* RbAuTe (#194): r2SCAN+rVV10 unit cell volume (Z = 2) 196.7 Å³
* CaPd2As2 (#139): r²SCAN unit cell volume (Z = 2) 189.2 Å³
* PbAs2Se2Te2 (R-3m): rVV10 unit cell volume (hexagonal axes, 21 atoms) 599.3 Å³, volume per atom 28.54 Å³
* Ti2NbIr (#131): r2SCAN+SOC unit cell volume 128.7 Å³, number of formula units Z 2
* InBNAs (#160): GGA-PBEsol unit cell volume (hexagonal axes) 177.2 Å³, number of atoms in the cell 12
* Ti3NbW2Al2 (#107): PET-OMAD-S (machine-learned potential) unit cell volume (Z = 2) 255.5 Å³, volume per atom 15.97 Å³
* ZrFe4Co8 (#139): r²SCAN unit cell volume (Z = 2) 313.6 Å³
* Ag2Hf(BO3)2 (#12): r2SCAN+rVV10 unit cell volume (22 atoms) 256.3 Å³